Crystal; Theory; Volume of the conventional unit cell [Å³]; Number of atoms in the cell
C15 LaRu2; optB88-vdW; 458.4; 24